compound; symmetry; functional; crystallographic density D_x [g/cm^3]; energy above the convex hull of competing phases [meV atom⁻¹]; energy of cohesion [eV atom⁻¹]; density of states at the Fermi energy [per eV per atom]
Ti3MoC4; R-3m; r2SCAN; 5.91; 7; 7.08; 0.11